First-principles data

| formula | space group | case | functional | remark | ΔE relative to the P2/m ordered structure (46% unlike pairs) [meV per atom] |
|---|---|---|---|---|---|
| BaMgSr2Te4 | Cmmm | P2/m ordered phase, 62% dissimilar pairs | DFT (LDA) | doubtful: it includes the strain energy of another functional's geometry | -40.31 |